DFT results

r²SCAN predicts that a CSiTi2 MAX phase(20-21) slab has a surface energy of 2.1 J/m2.
r²SCAN gives CrFeP in P-62m an energy of formation of -0.5 eV/atom.
EAM (force field) gives Co2Ni8Pt in C2/m (remark: without LO-TO splitting) a top optical phonon of 302 cm-1.
r²SCAN predicts that Ag6Au2Pd in C2/m has a volume of 17 Å³/atom.